DFT results

G0W0+BSE run on iodine pentafluoride (Cmc2_1, orthorhombic), under an applied pressure of 2 GPa finished: binding energy of the lowest Q = 0 exciton = 2.316 eV, first bright exciton energy E_X = 6.081 eV, n(589 nm) with excitonic effects = 1.565
r2SCAN+rVV10 with HSE06 band edges run on Cd3TeS2 (Fdd2, orthorhombic), antisite Te on the Cd sublattice (Te_Cd), Wyckoff site 16b, x = 0.02, y = 0.08, z = 0.51 finished: zero-phonon line energy E_ZPL for capture of a hole by the defect with charge 0 = 0.88 eV, lattice reorganization energy λ (h⁺ capture, initial q = 0) = 0.31 eV, average vibrational quantum for hole capture by a center of charge 0 = 16 meV, lower-bound Huang-Rhys factor for capture of a hole by the defect with charge 0 = 19.7, classical hole capture barrier (q = 0) = 0.27 eV, peak emission energy E_em for hole capture at charge 0 (if radiative) = 0.57 eV
LAK run on L12 CrPt3 (Pm-3m), -0.75% biaxial strain in the (001) plane finished: density of states within about 0.2 eV of the Fermi energy = 1.305 states/eV per atom, near-E_F spin polarization = 49.42 %, largest on-site spin moment = 3.254 Bohr magnetons, E(ε) − E(0) = 1.374 meV/atom, mean biaxial stress (tension positive) = -2.034 GPa; vs lab value: unstrained CrPt3 (Pm-3m): ordered moment 2.22 μB (for Cr, 300 K, ordered alloy)
HSE06+SOC run on ordered W0.5Mo0.5Se2 (P-3m1, trigonal) finished: thermopower of the undoped material at 900 K assuming DOS-proportional scattering = 479 μV K⁻¹
DFT-r2SCAN run on Pd5CuP (P4/mmm, tetragonal) finished: absorptive part of the interband relative permittivity at 3 eV = 13, absorptive part of the interband relative permittivity at 5 eV = 5.1
r2SCAN+rVV10 run on Tl2HgUS4 (P2/m, monoclinic) finished: formation energy relative to the convex hull = 187 meV/atom, E_coh per atom = 3.71 eV/atom, theoretical density = 6.89 g/cc, E_form (SOC) = -0.707 eV/atom
r2SCAN with HSE06 band edges run on zinc-blende Ge0.5Si0.5, Er on the Si site (Er_Si) (remark: 4f levels left out) finished: (0/-1) thermodynamic transition level above the valence band edge = 0.55 eV, (0/-1) thermodynamic transition level below the conduction band edge = 0.55 eV
DFT-r2SCAN run on NaPbVO5 (C2/c, monoclinic) finished: average Bader volume of Na = 9.2 Å^3, average Bader volume of Pb = 13.7 Å^3, average Bader volume of V = 7.5 Å^3, average Bader volume of O = 16.3 Å^3
DFT-HSE06 run on LiTl2GaF6 (P-3m1), neutral Ga-on-Tl antisite, 30-atom cell finished: calculated width of the largest electronic gap close to E_F = 4.970 eV, calculated energy gap between occupied and unoccupied states = 4.970 eV
DFT-r2SCAN run on BaPt2Ge (Pmmn, orthorhombic) finished: plasma energy ħω_p = 3.83 eV, Fermi velocity v_F (rms) = 6.24 ×10⁵ m/s, product of resistivity and mean free path = 22.6 ×10⁻¹⁶ Ω m², minimum plasma frequency = 1.46 eV, largest intraband plasma frequency = 4.80 eV, electrical resistivity times electron mean free path (ρ·λ) for transport along the best axis = 15.0 ×10⁻¹⁶ Ω m²
r2SCAN+rVV10 run on Cd0.75Mg0.25GeAs2 (I-42d, tetragonal), random alloy finished: mixing energy = -0.2 meV/atom, alloy interaction parameter = -0.005 eV per shared site, theoretical density = 5.24 g/cc, departure of the cell volume from Vegard's law (positive if larger) = 0.0 %
r2SCAN+rVV10 with HSE06 band edges run on cubic Cu3TaS4(100) on top of orthorhombic SrBi2Ta2O9(100) finished: barrier height for holes going from Cu3TaS4 to SrBi2Ta2O9 = 1.53 eV, barrier height for electrons going from SrBi2Ta2O9 to Cu3TaS4 = 0.64 eV
DFT-r2SCAN run on AgCuIn2S4 (I-42m), (001) surface, ending in half a plane of AgCu over 2 S finished: average surface energy of the two slab faces = 0.46 J/m2, average tensile surface stress (τ_11 + τ_22)/2 = -0.2 N/m
HSE06+D3(BJ) run on K2ThIBr5 (Cm) finished: effective mass of electrons = 1.43 m_0
DFT-r2SCAN run on Ni5B2 (Cmmm, orthorhombic), collinear AFM, moments changing sign from one (100) plane to the next (remark: doubtful: a label or description may not fit the structure that was computed) finished: density of states within about 0.4 eV of the Fermi energy = 0.688 states/eV per atom, largest on-site spin moment = 0.787 Bohr magnetons, total energy relative to the FM-initialised calculation = 2.26 meV per Ni atom
HSE06+D3(BJ) run on TiTe3 (P21/m) finished: density of states within about 0.4 eV of the Fermi energy = 0.236 states/eV per atom, highest Γ-point phonon frequency of the simulation cell = 283.2 cm-1